Calculated properties

r²SCAN gives Ag5Al7 in Pm a reflectivity at 450 nm of 75 %, a reflectivity at 550 nm of 75 %, a reflectivity at 633 nm of 76 % and a reflectivity at 650 nm of 77 %. r²SCAN predicts that Sc3Ni2Au in P4/mmm has a reflectivity at 450 nm of 35 %, a reflectivity at 550 nm of 32 %, a reflectivity at 633 nm of 39 % and a reflectivity at 650 nm of 42 %. r²SCAN predicts that the (110) surface of GdPt4In in F-43m (ending in half a plane of Pt over GdPt2In) has a mean specific surface energy of 1.39 J m-2 and an average isotropic surface stress (positive = tensile) of 1.8 N/m. r²SCAN predicts that Ba2Ag3Zn4Ga in P-4m2 has a C_abs/V of a small sphere in water (400–700 nm) of 22 μm²/μm³ and a C_abs/V of a small sphere in water (700–1350 nm) of 4.0 μm²/μm³. r²SCAN gives scheelite-type BaMoO4 in I41/a a maximum Gamma-point phonon wavenumber with the LO-TO correction of 914 1/cm. r²SCAN predicts that ErMnSn2 in Pbam has a size of the spin moment μS per manganese atom with spin-orbit interaction, neglecting 4f moments of 3.87 μB and a total spin moment without the 4f contribution (with SOC) of 3.67 μB per formula unit. HISS+SOC gives Zr4S2Se5Te in P3m1 a near-Fermi-level density of states (DOS, window half-width ≈ 0.4 eV) of 0.148 states/eV per atom. r2SCAN+rVV10 predicts that KPb2(CO3)2F in P63/mmc has an ab-plane effective electron mass of 0.76 m₀ and an effective electron mass in the c direction of 0.40 m₀. r²SCAN predicts that Ta replacing Mo (Ta_Mo) (8-fold site) in Nb3WMo4 in P4/mmm (Ta doping level: 12.5%) has a unit-cell parameter a of 3.207 angstrom, a lattice parameter c of 12.90 angstrom, an average bond length at the dopant site (8 nearest neighbors) of 2.811 angstrom and a volume change per atom of 0.838 %. r2SCAN+rVV10 predicts that Ba2RhAg in R3m has an imaginary dielectric function ε2 (interband only) at 0.5 eV of 53, an imaginary dielectric function ε2 (interband only) at 0.75 eV of 34, an imaginary dielectric function ε2 (interband only) at 1 eV of 19, an imaginary dielectric function ε2 (interband only) at 1.25 eV of 12, an imaginary dielectric function ε2 (interband only) at 1.5 eV of 11 and an imaginary dielectric function ε2 (interband only) at 2 eV of 13. r2SCAN with HSE06 band edges gives Ta replacing Zr (Ta_Zr) in orthorhombic Zr3N4 (multiplicity 4, Wyckoff letter c, fractional position 0.07, 0.25, 0.12) (remark: further charges may be stable) a donor level (+/0) below Ec of 0.01 eV. HSE predicts that the (20-1) YAlSe3 surface in Pm (AlSe (out of AlSe2) termination above Se, from the bulk band edges) has a conduction band minimum below the vacuum level of 4.25 eV.